Hg₂Te (space group P3m1); r2SCAN+rVV10; unit-cell volume (Z = 26) 2486 Å³